Calculated properties

Within LDA, Sr2MgH6 (P-3m1, trigonal) is found to have a unit-cell volume of 101.1 Å³ and a number of formula units Z of 1.